Calculated properties

We ran PET-OMat-S (machine-learned potential) on Ga2InLuN4 in P3m1, #156 and found that its single-crystal elastic constant C44 is 41.45 GPa, its ν_VRH is 0.309, its polycrystalline longitudinal sound velocity is 5.389 km s⁻¹, its polycrystalline transverse sound velocity is 2.835 km s⁻¹ and its Debye temperature derived from elastic moduli is 390.4 K.
We ran DFT-PBEsol on NiRu3 in C2/m and found that its K0 is 312 GPa.
When Li3PSe4 in Pmn2_1, #31 is calculated with DFT-r2SCAN, the frequency of the lowest Γ-point optical mode (negative values denote imaginary frequencies) is 43.45 cm-1, the average ε∞ is 4.545 and the n∞ (orientational average) is 2.132.
We ran DFT-HSE06 on MnPt3Ni12 in P4/mmm (on the lattice of MnCo3Ni12) and found that its magnetic moment is 0.95 Bohr magnetons per atom.
We ran SevenNet-l3i5 (machine-learned potential) on NiCo4Sc5 in P4/mmm, #123 (+2.4% strain applied along the [100] axis) and found that its V/N is 15.5 Å^3/atom.
When Be4SeTe3 in P-4m2, #115 is calculated with DFT-PBEsol, the K0 is 64 GPa.
When a Be(10-10) [P6_3/mmc]/Si3Ge(112) [P-4m2] [diamond structure (110)] stack, coincidence cell 3 is calculated with r2SCAN+rVV10 (remark: this method failed a lab check: work of separation), the ideal work of separation (W_sep) is 2.20 J/m².
We ran r2SCAN+rVV10 on P-4m2 AlInP2(100) [zincblende (110)] on R3m BaTiO3(11-20) and found that its ideal work of separation (W_sep) is 1.67 J/m², its shortest distance across the interface is 1.82 Å and its interface dipole barrier is 2.36 eV.
We ran DFT-r2SCAN on LaAmO4 in R-3m and found that its (ρλ)_max (worst transport axis) is 935 ×10⁻¹⁶ Ω m² and its spin polarization of the current is 100 %.
We ran r2SCAN+rVV10 on Cu3(TeO3)2I2 in C2/m and found that its hole DOS effective mass is 4.7 m_0, its valence-band effective DOS at 300 K is 2.6e+20 cm^-3 and its splitting between the top valence band and the next same-spin band is 0.01 eV.
When V4C2P in Cmcm, #63 is calculated with DFT-r2SCAN (remark: metallic, and in good metals electrons carry most of the heat), the Pugh's ratio B/G is 2.12, the longitudinal speed of sound is 8.44 km s⁻¹, the sound velocity vT (shear mode) is 4.54 km s⁻¹, the average speed of sound is 5.07 km s⁻¹, the Debye temp. is 686 K and the minimal lattice thermal conductivity (k_min) is 2.0 W m⁻¹ K⁻¹.
When AgInW2O8 in P2/c (at 600 K) is calculated with DFT-r2SCAN, the frequency below which phonons contribute 50% of κL in 100 nm grains is 62 cm-1 and the frequency below which phonons contribute 90% of κL in 100 nm grains is 448 cm-1.
We ran r2SCAN with HSE06 band edges on the point defect Li_i in CsOH·2H2O in Pca2_1, #29 (remark: further charges may be stable) and found that its (+/0) level relative to the valence band maximum is 4.82 eV and its (+/0) level's depth below the conduction band minimum is 1.61 eV.
We ran r2SCAN+rVV10 on Pbca PdSe2(001) on P3121 Te(10-10) and found that its ideal work of separation (W_sep) is 0.377 J/m², its shortest distance across the interface is 3.32 Å and its interface dipole barrier is 0.0479 eV.
We ran r2SCAN+rVV10 shifted to the HSE06 gap on C21H21NO in P1, #1 and found that its n∞ is 1.82, its ε_inf is 3.30, its refractive index at 589 nm is 1.89, its birefringence in the long-wavelength limit is 0.272, its optical anisotropy Δn (589 nm) is 0.340 and its Abbe no. is 14.
When Y3CoO6 in R-3 is calculated with DFT-r2SCAN, the rigidity modulus is 62 GPa and the E is 165 GPa.
When Al5Co4W in P4/mmm, #123 is calculated with PET-OMat-S (machine-learned potential), the V/N is 12.4 Å^3/atom.
When Ir2Ca2Ge2B in C2/m, #12 is calculated with DFT-r2SCAN, the 5d orbital population per Ir atom (occupied states) is 8.1, the occupied Ir 5d band centre relative to EF is -3.69 eV, the 4s orbital population per Ge atom (occupied states) is 1.5, the occupied Ge 4s band centre relative to EF is -9.21 eV, the 4p orbital population per Ge atom (occupied states) is 3.2 and the occupied Ge 4p band centre relative to EF is -3.61 eV.
We ran DFT-r2SCAN on the (31-1) surface of Mo2Gd2C3 in C2/m, #12 (Mo termination above Gd2C3) and found that its E_surf is 1.54 J/m².
We ran r2SCAN+rVV10 on UFeTlSe3 in Cmcm, #63 and found that its 6s orbital population per Tl atom (occupied states) is 1.9, its occupied Tl 6s band centre relative to EF is -5.45 eV, its 6p orbital population per Tl atom (occupied states) is 0.9, its 3d orbital population per Fe atom (occupied states) is 6.5, its occupied Fe 3d band centre relative to EF is -3.35 eV and its 6d orbital population per U atom (occupied states) is 2.6.
When Zn8Ag3Sc in P3m1, #156 is calculated with DFT-r2SCAN, the (ρλ)_max (worst transport axis) is 20.5 ×10⁻¹⁶ Ω m².
When In3B2As2Sb3 in Cm, #8 is calculated with vdW-DF2 (remark: doubtful: it includes the strain energy of another functional's geometry), the formation enthalpy is 0.31 eV/atom.
When Ga4V2Er in I4/mmm, #139 is calculated with DFT-r2SCAN, the total mag. moment w/o 4f contribution is 0.00 μB per formula unit.
When a film of Mo2N on InAlP2(110) is calculated with r2SCAN with HSE06 band edges (remark: this method failed its lab check), the barrier height ΦBn is 1.01 eV and the barrier height ΦBp is 1.23 eV.
When the (010) surface of Ni3Lu2B6 in Cmmm, #65 (Lu termination above Lu) is calculated with DFT-r2SCAN, the E_vac − EF is 2.89 eV.
When Al3GaN4 in Pm, #6 (600 K) is calculated with DFT-r2SCAN, the cubic force at classical thermal amplitudes (% of harmonic) is 18, the percent of heat-carrying phonon scattering due to four-phonon processes is 5 and the percentage contribution of tunneling to thermal conductivity is 0.00.
When Al4InP5 in Imm2, #44 (+4.5% shear, axes [100] and [001]) is calculated with DFT-r2SCAN, the frequency of the lowest Γ-point optical mode (negative values denote imaginary frequencies) is 77.47 cm-1, the average ε∞ is 7.760 and the n∞ (orientational average) is 2.786.
When Al5P3As2 in Imm2, #44 is calculated with DFT-r2SCAN (remark: doubtful), the CBM effective mass is 0.33 m_0.
We ran r2SCAN+rVV10 shifted to the HSE06 gap on C2H2KN5O2 in P2_1/c, #14 and found that its n∞ is 1.68, its ε_inf is 2.82, its refractive index at 589 nm is 1.71, its birefringence in the long-wavelength limit is 0.198, its optical anisotropy Δn (589 nm) is 0.210 and its Abbe no. is 33.
When vacancy-ordered double perovskite WCs2Cl6 is calculated with r2SCAN+U+rVV10, the average on-site force constant of Cs is 29 N/m, the average on-site force constant of W is 305 N/m and the average on-site force constant of Cl is 76 N/m.
We ran DFT-r2SCAN on AlMgCe3S7 in P6_3, #173 and found that its V/N is 22.7 Å^3/atom.
We ran DFT-r2SCAN on the (102) surface of AgZn2GaS4 in I-42m and found that its VBM depth below vacuum is 6.05 eV.